[r2SCAN+rVV10] ZnCdSn2P3As (P1): unit cell volume = 195.1 Å³, number of formula units Z = 1
[vdW-DF] pyrite FeS₂: cell volume V (12 atoms) = 170.2 Å³
[DFT-LDA] TlRb₂NaF₆ (R-3): unit cell volume (hexagonal axes, 30 atoms) = 479.9 Å³
[r2SCAN meta-GGA] RhDySi (Pnma): cell volume (12 atoms) = 214.0 Å³, volume per atom = 17.83 Å³
[r2SCAN meta-GGA] InBiCs₂F₆ (C2/m): unit-cell volume = 965.2 Å³, number of atoms in the cell = 40
[r2SCAN+rVV10] NiSr₃O₄ (Pmmm): volume of the conventional unit cell (Z = 1) = 117.6 Å³
[r2SCANh] YTa3O9 (P21/m): unit cell volume = 320.1 Å³, number of atoms in the cell = 26, volume per atom = 12.31 Å³
[r2SCAN+rVV10] ThCdBa₂S₅ (Cmc2₁): volume of the conventional unit cell = 978.1 Å³, number of atoms in the cell = 36
[HSE06 hybrid DFT] Cs4BeP2 (R-3m): unit cell volume (hexagonal axes) = 859.1 Å³, number of atoms in the cell = 21, volume per atom = 40.91 Å³
[LAK] In₂Ag (Fm-3m): unit cell volume = 323.1 Å³, number of formula units Z = 4, volume per atom = 26.93 Å³
[r2SCAN meta-GGA] La₁₀Se₉S₁₀ (P-4): unit cell volume = 724.4 Å³, number of atoms in the cell = 29
[HSE06 hybrid DFT] CeSiC₂ (I-42d): volume of the conventional unit cell (16 atoms) = 208.2 Å³, volume per atom = 13.01 Å³
[r2SCAN meta-GGA] RuBaO₄ (P2₁/c): cell volume V (Z = 4) = 413.8 Å³
[r2SCAN meta-GGA] Al₂Ni₃Si₃ (P4/nmm): volume of the unit cell (16 atoms) = 207.0 Å³
[PET-MAD-S 1.6 (machine-learned potential)] ordered In₀.₂₅Ga₀.₅Al₀.₂₅P (R3m): cell volume (hexagonal axes) = 519.5 Å³, number of atoms in the cell = 24
[revPBE] ZrNbSi4 (Amm2): unit-cell volume (12 atoms) = 193.9 Å³